DFT results

At the DFT (r2SCAN) level, Au (Im-3m, no. 229) shows a volume of the conventional unit cell of 35.73 Å³ and a number of atoms in the cell of 2. According to PBE+D3(BJ), ordered SnS1.25Se0.75 (P3m1, no. 156) has a volume of the conventional unit cell of 284.9 Å³ and a number of atoms in the cell of 12. According to DFT (r2SCAN), Mn4Ni2Pt2B (P4/mmm) has a volume of the conventional unit cell (Z = 1) of 116.5 Å³. At the r2SCAN+rVV10 level, TaW4Mo (P21/m) shows a volume of the conventional unit cell of 192.3 Å³ and a number of formula units Z of 2. At the DFT-PBEsol level, CoHfSi (Pnma, no. 62) shows a volume of the conventional unit cell of 168.3 Å³ and a number of atoms in the cell of 12. According to HISS, CoFeSc3Mg (I4/mmm, no. 139) (remark: doubtful: the cells may be in different spin or electronic states, so their differences needn't come from the stated change) has a volume of the conventional unit cell of 426.4 Å³ and a number of atoms in the cell of 24. At the DFT (r2SCAN) level, TcAgO4 (I-42m, no. 121) shows a volume of the conventional unit cell of 181.2 Å³ and a number of formula units Z of 2. According to DFT-PBE, TiVCl6 (R-3) has a volume of the conventional unit cell (hexagonal axes) of 541.7 Å³ and a number of atoms in the cell of 24. At the DFT (r2SCAN) level, Ga3InSb4 (P3m1, no. 156) shows a volume of the conventional unit cell of 243.6 Å³, a number of formula units Z of 1 and a volume per atom of 30.45 Å³. According to SevenNet-0 (machine-learned potential), PtRh2W3 (P4/mmm, no. 123) has a volume of the conventional unit cell (6 atoms) of 91.52 Å³ and a volume per atom of 15.25 Å³. At the DFT (LDA) level, TaCo2Si2 (I4/mmm, no. 139) shows a volume of the conventional unit cell (10 atoms) of 121.4 Å³ and a volume per atom of 12.14 Å³. According to DFT (LDA), KAsS3 (Immm, no. 71) has a volume of the conventional unit cell of 475.9 Å³ and a number of atoms in the cell of 20. At the vdW-DF3-opt2 level, Ta4Hf4Se3S (I4mm, no. 107) shows a volume of the conventional unit cell (24 atoms) of 459.2 Å³. According to DFT-PBEsol, rock-salt CdO has a volume of the conventional unit cell (8 atoms) of 103.1 Å³. At the DFT-PBE level, BiTl (F-43m, no. 216) shows a volume of the conventional unit cell of 341.8 Å³ and a number of formula units Z of 4. According to DFT-PBEsol, GaLiKCsF6 (F-43m, no. 216) has a volume of the conventional unit cell (Z = 4) of 563.6 Å³.